First-principles data

Sc4Pt2Al in R-3m, no. 166 / r²SCAN / formation energy: -0.9 eV per atom
Ta3C2P in P63/mmc, no. 194 / r²SCAN / formation energy: -0.7 eV per atom
BScN2 in P-3m1, no. 164 / rev-vdW-DF2 / formation energy: -0.9 eV per atom
CuZnO2 in P3m1, no. 156 / RPA@r²SCAN / formation energy: -1.1 eV per atom
La2RhAu in Amm2, no. 38 / r²SCAN / formation energy: -0.8 eV per atom
NiGeO2 in P1 / HSE / formation energy: -1.2 eV per atom
Au2ZnSiSe2Te2 in C2, no. 5 / r²SCAN / formation energy: -0.2 eV per atom
HfPd6Zn5 in Cmmm / r²SCAN / formation energy: -0.6 eV per atom
Sc3Ir2Pd in P4/mmm, no. 123 / r²SCAN / formation energy: -1.1 eV per atom
Pb7Sn3 in C2/m, no. 12 / r²SCAN / formation energy: 0.1 eV per atom
Sr4Sn3Si in Pmm2 / optPBE-vdW / formation energy: -0.6 eV per atom
Ni3AgO in Pm-3m, no. 221 / r²SCAN / formation energy: -0.2 eV per atom
PbLaN in P4/nmm, no. 129 / SCAN (remark: doubtful: it includes the strain energy of another functional's geometry) / formation energy: -0.9 eV per atom
HoCo3B2 in P6/mmm, no. 191 / r²SCAN / formation energy: -0.4 eV per atom
Au3Sn3Bi2Sb in P1, no. 1 / GGA-PBEsol / formation energy: 0.0 eV per atom
PtCuAl6 in Pmmm, no. 47 / OFR2 (remark: doubtful: it includes the strain energy of another functional's geometry) / formation energy: -0.3 eV per atom
AgInSn in P2/m / BEEF-vdW / formation energy: 0.0 eV per atom
NiZnSi in Pnma, no. 62 / r²SCAN / formation energy: -0.3 eV per atom
CeCBr in C2/m, no. 12 / r²SCAN+rVV10 / formation energy: -1.3 eV per atom
Ti6CoS2 in P-62m / HSE (remark: doubtful: it includes the strain energy of another functional's geometry) / formation energy: -0.8 eV per atom
Ti2S3 in P21/m, no. 11 / r²SCAN+rVV10 / formation energy: -1.6 eV per atom
BaMg2AgSi in I4mm, no. 107 / DFT-LDA / formation energy: -0.3 eV per atom
GaAlAsSb in Pmc21 / PET-OMat-S (machine-learned potential) / formation energy: -0.2 eV per atom
SnTiNb2S8 in C2 / r²SCAN+SOC (remark: doubtful: it includes the strain energy of another functional's geometry) / formation energy: -1.0 eV per atom